formula & symmetry & theory & result \\
\hline
monoclinic BiCrO$_4$ & P2$_1$/c & r2SCAN+U+rVV10 & Cr-site μ$_{spin}$ magnitude (incl. SOC) 0.78 μ_B; net spin magnetic moment including spin–orbit interaction 0.99 μB per formula unit \\
tetragonal AmOI & P4/nmm & r2SCAN+rVV10 & Am-site μ$_{spin}$ magnitude (incl. SOC) 5.24 μ_B; net spin magnetic moment including spin–orbit interaction 5.84 μB per formula unit \\
monoclinic TlPtH$_2$Cl$_8$ & C2/m & r2SCAN+rVV10 & Tl-site μ$_{spin}$ magnitude (incl. SOC) 0.24 μ_B \\
monoclinic Cs$_2$IrTe$_3$O$_{12}$ & C2/m & DFT (r2SCAN) & Ir-site μ$_{spin}$ magnitude (incl. SOC) 0.43 μ_B; net spin magnetic moment including spin–orbit interaction 0.94 μB per formula unit \\